HSE06 with spin–orbit coupling predicts that orthorhombic PRuSb (Pmn21) has an undoped a-axis Seebeck coefficient at room temperature of -455 uV/K, an undoped a-axis Seebeck coefficient at 600 K of -273 uV/K, an undoped a-axis Seebeck coefficient at 900 K of -185 uV/K, a Seebeck tensor component Sbb at room temperature without doping of -120 uV/K, a Seebeck tensor component Sbb at 600 K without doping of -78 uV/K and a Seebeck tensor component Sbb at 900 K without doping of -42 uV/K. r²SCAN with spin–orbit coupling predicts that orthorhombic As4Cd2Ge (Pnma) (remark: The undoped crystal's own electrons and holes change the coefficient by 10 μV/K or more up to 10¹⁸ per cm³ at 600 K and up to 10¹⁹ at 900 K, and the second set's often at heavier doping and lower temperature too. Those values, of which some even have their sign reversed, hang on the gap, and on giving electrons and holes the same relaxation time. r2SCAN usually makes a gap too narrow. HSE06 gives these bands a gap of 0.66 eV) has a Sc (undoped, 300 K) of -417 uV/K, a Sc (undoped, 600 K) of -258 uV/K and a Sc (undoped, 900 K) of -186 uV/K. r²SCAN with spin–orbit coupling gives orthorhombic Ba2Sb2Zn (Ibam) (remark: The undoped crystal's own electrons and holes change the coefficient by 10 μV/K or more up to 10¹⁹ per cm³ at 600 K and up to 10¹⁹ at 900 K, and the second set's often at heavier doping and lower temperature too. Those values hang on the gap, and on giving electrons and holes the same relaxation time. r2SCAN usually makes a gap too narrow. HSE06 gives these bands a gap of 0.58 eV) an undoped a-axis Seebeck coefficient at room temperature of 425 uV/K, an undoped a-axis Seebeck coefficient at 600 K of 217 uV/K, an undoped a-axis Seebeck coefficient at 900 K of 130 uV/K, a Seebeck tensor component Sbb at room temperature without doping of 54 uV/K, a Seebeck tensor component Sbb at 600 K without doping of -62 uV/K and a Seebeck tensor component Sbb at 900 K without doping of -102 uV/K. r²SCAN with spin–orbit coupling gives Pb3O4 (P42/mbc) an intrinsic thermopower at 900 K of -572 uV/K. HSE06 with spin–orbit coupling predicts that monoclinic AsBa2GaSn (P21/m) has an intrinsic thermopower at room temperature of 127 uV/K, an intrinsic thermopower at 600 K of 70 uV/K and an intrinsic thermopower at 900 K of 46 uV/K. HSE06 with spin–orbit coupling predicts that monoclinic C3KN3O4 (C2/m) has a thermopower S (undoped, best-conducting direction, 900 K) of -182 uV/K, a Seebeck coefficient α without doping (second most conductive axis, T = 900 K) of 658 uV/K and an undoped Seebeck coefficient along the third-best conducting direction at 900 K of 100 uV/K. r²SCAN with spin–orbit coupling predicts that Ba5In4Te4S7 (Imm2) has an undoped a-axis Seebeck coefficient at 900 K of -830 uV/K. r²SCAN with spin–orbit coupling gives tetragonal AgCu2S4Ta (P-42m) a Sc (undoped, 900 K) of 552 uV/K. HSE06 with spin–orbit coupling gives tetragonal AlBiHf2Pd2 (I-42d) an intrinsic thermopower at room temperature of -275 uV/K, an intrinsic thermopower at 600 K of -143 uV/K and an intrinsic thermopower at 900 K of -113 uV/K. HSE06 with spin–orbit coupling gives HgBeTe2 (Cm) an intrinsic thermopower at 900 K of -119 uV/K. HSE06 with spin–orbit coupling predicts that tetragonal CuIn2PS2 (I-4m2) has an intrinsic thermopower at 600 K of -575 uV/K and an intrinsic thermopower at 900 K of -382 uV/K. r²SCAN with spin–orbit coupling gives ZnPt3O6 (Cmmm) (remark: The undoped crystal's own electrons and holes change the coefficient by 10 μV/K or more up to 10¹⁹ per cm³ at 600 K and up to 10²⁰ at 900 K, and the second set's often at heavier doping and lower temperature too. Those values hang on the gap, and on giving electrons and holes the same relaxation time. r2SCAN usually makes a gap too narrow. HSE06 gives these bands a gap of 1.12 eV) an undoped a-axis Seebeck coefficient at room temperature of -934 uV/K, an undoped a-axis Seebeck coefficient at 600 K of -582 uV/K, an undoped a-axis Seebeck coefficient at 900 K of -462 uV/K, a Seebeck tensor component Sbb at room temperature without doping of -933 uV/K, a Seebeck tensor component Sbb at 600 K without doping of -580 uV/K and a Seebeck tensor component Sbb at 900 K without doping of -456 uV/K. HSE06 with spin–orbit coupling predicts that tetragonal Co2InNb2Sb (I-42d) has an undoped a-axis Seebeck coefficient at 600 K of 364 uV/K, an undoped a-axis Seebeck coefficient at 900 K of 214 uV/K, a Sc (undoped, 600 K) of -413 uV/K and a Sc (undoped, 900 K) of -383 uV/K. HSE06 with spin–orbit coupling gives monoclinic Bi2Ca2O2S3 (C2/m) a thermopower S (undoped, best-conducting direction, 900 K) of -503 uV/K, a Seebeck coefficient α without doping (second most conductive axis, T = 900 K) of 1001 uV/K and an undoped Seebeck coefficient along the third-best conducting direction at 900 K of 974 uV/K. HSE06 with spin–orbit coupling gives triclinic AlCu2InSSe3 (P1) a thermopower S (undoped, best-conducting direction, 900 K) of -584 uV/K, a Seebeck coefficient α without doping (second most conductive axis, T = 900 K) of -599 uV/K and an undoped Seebeck coefficient along the third-best conducting direction at 900 K of -594 uV/K. r²SCAN with spin–orbit coupling gives PbTe (P63/mmc) (remark: The undoped crystal's own electrons and holes change the coefficient by 10 μV/K or more up to 10²⁰ per cm³ at 300 K, up to 10²¹ at 600 K and up to 10²¹ at 900 K, and the second set's often at heavier doping and lower temperature too. Those values hang on the overlap, and on giving electrons and holes the same relaxation time. r2SCAN can close a real gap. HSE06 gives these bands no gap) an undoped a-axis Seebeck coefficient at room temperature of 45 uV/K, an undoped a-axis Seebeck coefficient at 600 K of 32 uV/K, an undoped a-axis Seebeck coefficient at 900 K of 20 uV/K, a Sc (undoped, 600 K) of -13 uV/K and a Sc (undoped, 900 K) of -12 uV/K.